Computed values

| Compound | Symmetry | Method | Result |
|---|---|---|---|
| TlNi(SO$_{4}$)$_{2}$ | C2/m | r2SCAN+U | on-site magnetic moment m_Ni 1.47 μ_B |
| Fe$_{4}$Ni$_{5}$Pt$_{2}$ | C2/m | DFT (r2SCAN) | on-site magnetic moment m_Pt 0.33 μ_B |
| InPu$_{2}$F$_{8}$ | Cm | DFT (r2SCAN) | on-site magnetic moment m_Pu 4.02 μ_B |
| Cs$_{3}$Ag$_{2}$AcF$_{9}$ | P$\bar{3}$m1 | DFT (r2SCAN) | on-site magnetic moment m_Ag 0.31 μ_B |
| CaIrBr$_{6}$ | C2/m | r2SCAN+rVV10 | on-site magnetic moment m_Ir 0.52 μ_B |
| TiNb$_{14}$Pt | Cmmm | DFT (r2SCAN) | on-site magnetic moment m_Ti 0.56 μ_B |
| LuCu$_{6}$O$_{8}$I | Fm$\bar{3}$m | DFT (r2SCAN) | on-site magnetic moment m_Cu 0.45 μ_B; on-site magnetic moment m_I 0.07 μ_B; on-site magnetic moment m_O 0.14 μ_B |
| PaTa$_{6}$Cl$_{18}$ | R$\bar{3}$ | r2SCAN+rVV10 | on-site magnetic moment m_Pa 0.93 μ_B |
| BaYNi10 | Pmmm | DFT (r2SCAN) | on-site magnetic moment m_Ba -0.05 μ_B; on-site magnetic moment m_Y -0.08 μ_B |
| NiMnSnSe$_{3}$ | P2$_{1}$/m | r2SCAN+rVV10 | on-site magnetic moment m_Ni -0.52 μ_B; on-site magnetic moment m_Mn 4.21 μ_B |
| Eu$_{3}$NbN$_{4}$ | Fmm2 | DFT (r2SCAN) | on-site magnetic moment m_Nb 0.05 μ_B |
| Cs2Li2NiF6 | C2/m | r2SCAN+U | on-site magnetic moment m_Ni 1.76 μ_B |
| La$_{2}$CeBr$_{6}$ | C2/m | r2SCAN+rVV10 | on-site magnetic moment m_La 0.31 μ_B; on-site magnetic moment m_Ce 1.53 μ_B |
| ThMoB4 | Cmmm | DFT (r2SCAN) | on-site magnetic moment m_Mo 0.21 μ_B |
| Sc6NiP2 | P-62m | DFT (r2SCAN) | on-site magnetic moment m_Ni 0.25 μ_B |
| TiV2Ru | F-43m | DFT (r2SCAN) | on-site magnetic moment m_Ti 0.12 μ_B; on-site magnetic moment m_Ru 0.19 μ_B |